r2SCAN+rVV10 run on orthorhombic NaBaGe₂ (Pnma) finished: cell volume = 445.1 Å³, number of formula units Z = 4
PET-OMat-S (machine-learned potential) run on Au3Sn2Ge2 (C2/m) finished: conventional cell volume = 313.3 Å³, number of atoms in the cell = 14